Computed values

* orthorhombic Cs₄AuF (cesium gold fluoride) (space group Cmcm, no. 63): r²SCAN energy above hull 56 meV/atom, cohesive energy 2.19 eV/atom, states at Fermi level 0.49 per eV per atom, unenhanced Sommerfeld coefficient 6.96 mJ/(mol K²), density 3.02 g/cm³, formation energy with spin-orbit coupling -1.003 eV/atom
* tetragonal intermetallic NbNiAuZn (space group P4mm, no. 99): r²SCAN energy above hull 35 meV/atom, cohesive energy 4.20 eV/atom, states at Fermi level 0.68 per eV per atom, unenhanced Sommerfeld coefficient 6.40 mJ/(mol K²), density 11.74 g/cm³, formation energy with spin-orbit coupling -0.217 eV/atom
* monoclinic intermetallic Mg₂Ag₄Au₃ (space group C2/m, no. 12): r²SCAN energy above hull 30 meV/atom, cohesive energy 3.06 eV/atom, states at Fermi level 0.25 per eV per atom, unenhanced Sommerfeld coefficient 5.40 mJ/(mol K²), density 11.39 g/cm³, formation energy with spin-orbit coupling -0.271 eV/atom
* monoclinic Ba₂PtGaN (barium platinum gallium nitride) (space group P2₁/m, no. 11): r2SCAN+rVV10 energy above hull 22 meV/atom, cohesive energy 4.48 eV/atom, states at Fermi level 0.24 per eV per atom, unenhanced Sommerfeld coefficient 2.80 mJ/(mol K²), density 7.83 g/cm³, formation energy with spin-orbit coupling -0.782 eV/atom
* YNiP (space group P63/mmc): r²SCAN energy above hull 0.0 meV/atom, cohesive energy 5.39 eV/atom, states at Fermi level 0.47 per eV per atom, unenhanced Sommerfeld coefficient 3.33 mJ/(mol K²), density 5.87 g/cm³
* tetragonal intermetallic Ta₅Mn₄Co (space group P4/mmm, no. 123), at 16 GPa: PBEsol+DMFT electronic heat capacity coefficient γ 28.27 mJ/(mol K²)
* tetragonal IrCoGe (iridium cobalt germanide) (space group P4/nmm, no. 129): PBEsol+DMFT electronic heat capacity coefficient γ 13.761 mJ/(mol K²)
* tetragonal intermetallic Ti₃Pd₂ (space group P4/mmm, no. 123): r²SCAN energy above hull 57 meV/atom, cohesive energy 4.89 eV/atom, states at Fermi level 0.90 per eV per atom, unenhanced Sommerfeld coefficient 10.65 mJ/(mol K²), density 7.49 g/cm³